First-principles data

Calculations on Rh3Al (space group P6_3/mmc) with DFT-LDA yield a volume of the conventional unit cell (Z = 2) of 106.1 Å³ and a volume per atom of 13.26 Å³.

Calculations on Heusler Co2TiSn (space group Fm-3m) with vdW-DF2 yield a volume of the unit cell (Z = 4) of 241.3 Å³.

Calculations on Hf3Ti2NbN6 (space group Amm2) with PET-MAD-S 1.6 (machine-learned potential) yield a cell volume V (24 atoms) of 262.5 Å³.

Calculations on Y2Pt3Si (space group R-3m) with PET-OMat-S (machine-learned potential) yield a volume of the unit cell (hexagonal axes, 18 atoms) of 329.2 Å³ and a volume per atom of 18.29 Å³.

With r2SCAN+rVV10, we obtain for InSnTe (space group R-3m) a cell volume (hexagonal axes) of 645.1 Å³, a number of atoms in the cell of 18 and a volume per atom of 35.84 Å³.

Calculations on CsTl2In3Br6 (space group C2/m) with r2SCAN+rVV10 yield a volume of the unit cell (Z = 2) of 783.4 Å³.

Calculations on TiTaC2 (space group P4/mmm) with GGA-PBE yield a unit-cell volume of 43.01 Å³ and a number of atoms in the cell of 4.

Calculations on CuPbAl2S5 (space group P3m1) with DFT-LDA yield a conventional cell volume (9 atoms) of 159.3 Å³.

With r2SCAN+D3(BJ)-ATM, we obtain for WO2 (tungsten dioxide) (space group P6_3/mmc) a volume of the unit cell (6 atoms) of 68.98 Å³.

Calculations on AuPt (space group P4/mmm) with CHGNet 0.3.0 (machine-learned potential) yield a cell volume V of 33.85 Å³ and a number of formula units Z of 1.

Calculations on Li2WO4 (space group R-3) with GGA-PBEsol yield a unit cell volume (hexagonal axes, Z = 18) of 1709 Å³.

With MACE-MPA-0 (machine-learned potential), we obtain for Pd2AuCuSn4 (space group P-3m1) a unit cell volume (Z = 1) of 169.0 Å³.

Calculations on GaSiCl3 (space group P2/m) with r2SCAN+rVV10 yield a unit-cell volume of 547.6 Å³, a number of formula units Z of 4 and a volume per atom of 27.38 Å³.

Calculations on S (sulfur) (space group P3_121) with GGA-PBEsol yield a cell volume (3 atoms) of 74.27 Å³.

With r2SCAN+U+rVV10, we obtain for Bi2CoSnO6 (space group P2_1/c) a volume of the unit cell (40 atoms) of 525.2 Å³.

Calculations on stannite-type CuMn2InSe4 with SevenNet-0 (machine-learned potential) yield a volume of the unit cell (16 atoms) of 410.3 Å³.

With r²SCAN, we obtain for Mg5SSe4 (space group I4/mmm) a volume of the conventional unit cell of 398.5 Å³, a number of atoms in the cell of 20 and a volume per atom of 19.93 Å³.

With r2SCAN+rVV10, we obtain for TlW2O6F (space group C2) a conventional cell volume of 896.4 Å³ and a number of formula units Z of 6.

With GGA-PBEsol, we obtain for Co5Ge2Si3 (space group P2/m) a cell volume V of 110.7 Å³ and a number of atoms in the cell of 10.

Calculations on SrInGa (space group P6_3/mmc) with r²SCAN yield a unit cell volume of 175.4 Å³ and a number of atoms in the cell of 6.

With r²SCAN, we obtain for Zr3Au4Sn4 (space group P-43m) a unit cell volume (11 atoms) of 267.0 Å³ and a volume per atom of 24.27 Å³.

Calculations on ZnGa4Al4 (space group I4/mmm) with r²SCAN yield a unit cell volume (Z = 2) of 294.1 Å³ and a volume per atom of 16.34 Å³.

With GGA-PBEsol, we obtain for BaAgF6 (space group R-3m) a unit cell volume (hexagonal axes) of 350.2 Å³, a number of atoms in the cell of 24 and a volume per atom of 14.59 Å³.

Calculations on SrAl2TiO6 (space group P4/mmm) with r²SCAN yield a unit-cell volume of 98.13 Å³, a number of atoms in the cell of 10 and a volume per atom of 9.813 Å³.

With vdW-DF3-opt2, we obtain for USi2 (space group I41/amd) a unit cell volume (Z = 4) of 214.1 Å³.

With GGA-PBEsol, we obtain for Ag2HgSiOTe3 (space group Cm) a unit cell volume (Z = 2) of 438.1 Å³ and a volume per atom of 27.38 Å³.

Calculations on SmAsO4 (space group I41/a) with HSE yield a volume of the unit cell of 294.2 Å³ and a number of atoms in the cell of 24.

Calculations on SiS2 (silicon disulfide) (space group C2/c) with HSE yield a conventional cell volume (Z = 16) of 1042 Å³ and a volume per atom of 21.71 Å³.

Calculations on NaSiB3 (space group Pnma) with r²SCAN yield a conventional cell volume (Z = 4) of 237.6 Å³ and a volume per atom of 11.88 Å³.

Calculations on TbIrPt2Ge4 (space group C2/m) with r²SCAN yield a unit-cell volume (Z = 4) of 568.3 Å³.

Calculations on ferroelectric LiTaO3 (space group R3c) with r²SCAN yield a unit cell volume (hexagonal axes) of 315.3 Å³ and a number of formula units Z of 6.

With MACE-MPA-0 (machine-learned potential), we obtain for Sn3O4 (tritin tetroxide) (space group Pbam) a cell volume of 234.5 Å³, a number of formula units Z of 2 and a volume per atom of 16.75 Å³.